- Fr2CaZn3F12 [R-3m]: r2SCAN formation energy relative to the convex hull 0.0 meV/atom, DOS at EF 0.28 per eV per atom, bare Sommerfeld coefficient 11.9 mJ/(mol K²), mass density 5.12 g/cc, formation energy per atom including spin-orbit coupling -2.705 eV/atom
- Sc3In2GaN6 [P2/m]: PET-OMAD-S (machine-learned potential) minimum optical phonon frequency ω_min at the Γ point (imaginary modes negative) 102.9 cm-1, αV/3 (300 K) 9.942 ppm/°C, Grüneisen γ(300 K) 1.937, Cp(300 K) 246.7 J/(mol K), absolute entropy at 298.15 K 245.8 J/(mol K)